Simulation summary

* CuAu-I ordered In0.5Ga0.5As (P-4m2), defect pair of a S-on-As substitution and a Zn-on-Ga substitution (S_As–Zn_Ga), an ordered alloy: HSE06 hybrid DFT complex binding energy for E_F at the VBM (> 0 is attractive) 0.53 eV, complex binding energy for E_F at midgap (> 0 is attractive) 0.53 eV, complex binding energy for E_F at the CBM (> 0 is attractive) 0.53 eV, complex binding energy for neutral defects (> 0 is attractive) 1.15 eV
* corundum (Al2O3), defect pair of a C-on-Al substitution and a Ca-on-Al substitution (C_Al–Ca_Al): HSE06 hybrid DFT (remark: the host may rearrange around C_Al(-2)) complex binding energy for C_Al^-2 + Ca_Al^-1 → (C_Al–Ca_Al)^-3 (> 0 is attractive) 0.14 eV
* monoclinic Ga2O3, defect pair of a Cl-on-O substitution and a Hf-on-Ga substitution (Cl_O–Hf_Ga): r2SCAN meta-GGA complex binding energy for Cl_O^+1 + Hf_Ga^+1 → (Cl_O–Hf_Ga)^+2 (> 0 is attractive) -0.87 eV
* ordered Hf0.5Zr0.5O2 (Pc), defect pair of an Al-on-Hf substitution and a Ta-on-Hf substitution (Al_Hf–Ta_Hf), an ordered alloy: PBE0 (remark: the host may rearrange around Al_Hf–Ta_Hf(+2); the host may rearrange around Al_Hf(+1)) complex binding energy for Al_Hf^+1 + Ta_Hf^+1 → (Al_Hf–Ta_Hf)^+2 (> 0 is attractive) 0.14 eV
* 4H-SiC (P63mc), Ga on Si's site next to a vacancy of Si: r2SCAN meta-GGA (remark: Ga_Si–v_Si(-1) can rearrange into a lower defect; Ga_Si–v_Si can rearrange into a lower defect; v_Si can rearrange into a lower defect) complex binding energy for Ga_Si^-1 + V_Si^0 → (Ga_Si–V_Si)^-1 (> 0 is attractive) -0.14 eV
* calcium fluoride (CaF2) (Fm-3m), defect pair of an Y-on-Ca substitution and interstitial F (Y_Ca–F_i): HSE06 hybrid DFT (remark: the host may rearrange around F_i(+1)) complex binding energy for Fermi level at the host's own trapped hole's level (> 0 is attractive) -0.35 eV
* indium gallium zinc oxide (InGaZnO4) (P2/m), defect pair of a N-on-O substitution and an interstitial F atom (N_O–F_i), an ordered alloy: PBE0 (remark: N_O–F_i(0) can rearrange into a lower defect; the host may rearrange around N_O–F_i(0); N_O–F_i can rearrange into a lower defect; F_i can rearrange into a lower defect) complex binding energy for N_O^0 + F_i^0 → (N_O–F_i)^0 (> 0 is attractive) 1.31 eV
* zinc-blende GaAs (F-43m), defect pair of a Si-on-Ga substitution and an interstitial H atom (Si_Ga–H_i): HSE06 hybrid DFT complex binding energy for E_F at the VBM (> 0 is attractive) -0.28 eV, complex binding energy for E_F at midgap (> 0 is attractive) 0.59 eV, complex binding energy for E_F at the CBM (> 0 is attractive) 1.05 eV, complex binding energy for neutral defects (> 0 is attractive) 1.93 eV
* β-Si3N4, defect pair of a Hf-on-Si substitution and a P-on-Si substitution (Hf_Si–P_Si): PBE0 complex binding energy for Hf_Si^0 + P_Si^+1 → (Hf_Si–P_Si)^+1 (> 0 is attractive) 0.26 eV, complex binding energy for Hf_Si^0 + P_Si^-1 → (Hf_Si–P_Si)^-1 (> 0 is attractive) 0.91 eV
* bixbyite In2O3 (Ia-3), Zn on In's site next to Zr on In's site: HSE06 hybrid DFT complex binding energy for E_F at midgap (> 0 is attractive) 0.48 eV, complex binding energy for E_F at the CBM (> 0 is attractive) 0.48 eV, complex binding energy for neutral defects (> 0 is attractive) 2.27 eV
* C (Fd-3m), Al on C's site next to a vacancy of C: HSE06 hybrid DFT (remark: Al_C–v_C(-3) may not be converged) complex binding energy for Al_C^-1 + V_C^-2 → (Al_C–V_C)^-3 (> 0 is attractive) 7.30 eV
* monoclinic HfO2 (P21/c), defect pair of a Ca-on-Hf substitution and a La-on-Hf substitution (Ca_Hf–La_Hf): HSE06 hybrid DFT (remark: the host may rearrange around Ca_Hf–La_Hf(0); the host may rearrange around Ca_Hf(0)) complex binding energy for neutral defects (> 0 is attractive) 0.89 eV
* baddeleyite (ZrO2), defect pair of a Ca-on-Zr substitution and a La-on-Zr substitution (Ca_Zr–La_Zr): HSE06 hybrid DFT (remark: the host may rearrange around Ca_Zr–La_Zr(+2); the host may rearrange around Ca_Zr(0); the host may rearrange around La_Zr(+2)) complex binding energy for Fermi level at the host's own trapped hole's level (> 0 is attractive) 0.81 eV
* B4 ZnO, defect pair of a Mg-on-Zn substitution and a Mg-on-Zn substitution (Mg_Zn–Mg_Zn): r2SCAN meta-GGA complex binding energy for Mg_Zn^0 + Mg_Zn^0 → (Mg_Zn–Mg_Zn)^0 (> 0 is attractive) 0.00 eV
* alpha-quartz GeO2 (P3121), defect pair of an Al-on-Ge substitution and an Y-on-Ge substitution (Al_Ge–Y_Ge): HSE06 hybrid DFT (remark: Al_Ge–Y_Ge can rearrange into a lower defect; the host may rearrange around Al_Ge–Y_Ge(+2); Y_Ge can rearrange into a lower defect; the host may rearrange around Y_Ge(+2); a lower state of Y_Ge(+2) may be missing) complex binding energy for Al_Ge^0 + Y_Ge^+2 → (Al_Ge–Y_Ge)^+2 (> 0 is attractive) 0.61 eV
* wurtzite AlN, defect pair of a Sc-on-Al substitution and an Al monovacancy (Sc_Al–V_Al): HSE06 hybrid DFT (remark: Sc_Al–v_Al can rearrange into a lower defect; v_Al can rearrange into a lower defect) complex binding energy for E_F at the VBM (> 0 is attractive) -0.04 eV, complex binding energy for E_F at midgap (> 0 is attractive) 0.28 eV, complex binding energy for E_F at the CBM (> 0 is attractive) 0.33 eV, complex binding energy for neutral defects (> 0 is attractive) 0.05 eV
* α-quartz SiO2 (P3221), vacancy of Si next to interstitial H: r2SCAN meta-GGA complex binding energy for V_Si^0 + H_i^+1 → (V_Si–H_i)^+1 (> 0 is attractive) 1.86 eV, complex binding energy for V_Si^-1 + H_i^+1 → (V_Si–H_i)^0 (> 0 is attractive) 3.69 eV
* cubic Y2O3 (Ia-3), vacancy of O next to a vacancy of Y: PBE0 (remark: the host may rearrange around v_O–v_Y(+3); the host may rearrange around v_Y(+1)) complex binding energy for V_O^+2 + V_Y^+1 → (V_O–V_Y)^+3 (> 0 is attractive) 1.18 eV
* anatase TiO2 (I41/amd), Al on Ti's site next to a vacancy of O: HSE06 hybrid DFT complex binding energy for E_F at midgap (> 0 is attractive) 0.44 eV, complex binding energy for E_F at the CBM (> 0 is attractive) 0.44 eV, complex binding energy for neutral defects (> 0 is attractive) 3.34 eV
* wurtzite GaN (P63mc), defect pair of a Li-on-Ga substitution and an interstitial F atom (Li_Ga–F_i): r2SCAN meta-GGA (remark: Li_Ga–F_i(0) can rearrange into a lower defect; Li_Ga–F_i can rearrange into a lower defect; F_i can rearrange into a lower defect) complex binding energy for Li_Ga^-1 + F_i^+1 → (Li_Ga–F_i)^0 (> 0 is attractive) 2.29 eV
* alpha-SnO (P4/nmm), interstitial H next to interstitial H: HSE06 hybrid DFT complex binding energy for E_F at the VBM (> 0 is attractive) 0.21 eV, complex binding energy for E_F at midgap (> 0 is attractive) 0.67 eV, complex binding energy for E_F at the CBM (> 0 is attractive) 1.28 eV, complex binding energy for neutral defects (> 0 is attractive) 1.28 eV
* cubic InP (F-43m), defect pair of a Cd-on-In substitution and a S-on-P substitution (Cd_In–S_P): HSE06 hybrid DFT complex binding energy for Cd_In^-1 + S_P^+1 → (Cd_In–S_P)^0 (> 0 is attractive) 0.53 eV